{"compound": "ScNaK2Br6", "space_group": "P2_1/c, monoclinic", "method": "r²SCAN", "D_calc [g/cm³]": 3.31, "E_hull (compound itself excluded from the hull) [meV per atom]": -18, "cohesive energy per atom [eV per atom]": 3.45}
{"compound": "Co2SiSe4", "space_group": "I-4, tetragonal", "method": "r2SCAN+rVV10", "D_calc [g/cm³]": 4.98, "E_hull (compound itself excluded from the hull) [meV per atom]": 52, "cohesive energy per atom [eV per atom]": 4.02}